Calculated properties

Q: What does r2SCAN+rVV10 give for tetragonal Ba4InBi4 (P4_2/nmc, #137)?
A: The hull distance is 50 meV/atom, the cohesive energy is 3.39 eV per atom, the total DOS at the Fermi energy is 0.53 per eV per atom, the γ_band is 11.25 mJ/(mol K²), the calculated density is 6.49 g/cm3 and the SOC-corrected formation energy is -0.999 eV per atom.

Q: What does PET-OMat, harmonic, at constant volume, on a structure that the potential relaxed and DFT didn't give for triclinic Cu4(SO4)Te (P1, #1)?
A: The constant-volume heat capacity C_V at 298 K (MLIP, harmonic approximation) is 199 J/(mol K).

Q: What does DFT-r2SCAN give for orthorhombic Ca2NiZn2 (Ibam, #72)?
A: The hull distance is 67 meV/atom, the cohesive energy is 2.53 eV per atom, the total DOS at the Fermi energy is 0.40 per eV per atom, the γ_band is 4.75 mJ/(mol K²) and the calculated density is 3.78 g/cm3.

Q: What does PBEsol+DMFT give for the (11-20) face of trigonal BaPdSbO6 (P312, #149) (slab thickness = 7.9 Å)?
A: The electronic specific heat coefficient C_el/T is 20.133 mJ/(mol K²).

Task: estimate the PET-OMAD-S (machine-learned potential) result for monoclinic Cd4S3O (Cm, #8).
Answer: mean linear expansion coefficient α at 300 K 4.625 ppm/°C, overall Grueneisen parameter (T = 300 K) 0.533, constant-pressure heat capacity at 300 K 183.12 J/(mol K) and entropy at 298.15 K 283.68 J/(mol K)

Q: What does PBEsol+DMFT give for cubic CdRh2In (Fm-3m, #225)?
A: The electronic specific heat coefficient C_el/T is 4.296 mJ/(mol K²).

Task: estimate the PET-MAD, anharmonic (SCPH), at 300 K, on a structure that the potential relaxed and DFT didn't result for tetragonal AgIn2AsTe2 (I-4m2, #119) (temperature: 300).
Answer: equilibrium volume at 300 K (SCPH, MLIP) 32.19 Å^3/atom and lattice vibrational entropy at T = 300 K (SCPH, ML force field) 266.4 J/(mol K)

Task: estimate the r2SCAN+U result for orthorhombic Mg3Fe2O7 (Cmc2_1, #36).
Answer: phonon contribution to the entropy (T = 50 K) 6 J/(mol K), phonon contribution to the entropy (T = 100 K) 32 J/(mol K), phonon contribution to the entropy (T = 200 K) 115 J/(mol K), phonon contribution to the entropy (T = 298 K) 196 J/(mol K), phonon contribution to the entropy (T = 600 K) 374 J/(mol K) and phonon contribution to the entropy (T = 1000 K) 520 J/(mol K)